Ba2SnBi2 (space group Cmc21) by PBEsol → cell volume V 772.4 Å³, number of atoms in the cell 20, volume per atom 38.62 Å³
In4PAs2Sb (space group Pmm2) by GFN1-xTB (tight binding) → cell volume (8 atoms) 233.2 Å³